Bi2HgPuO8 (Cmmm) by r2SCAN -> abs(m<sub>spin</sub>) on Pu (SOC) 1.19 μ_B
Hf5Mn4Fe (P4/mmm) by r2SCAN -> abs(m<sub>spin</sub>) on Mn (SOC) 3.02 μ_B, abs(m<sub>spin</sub>) on Fe (SOC) 1.29 μ_B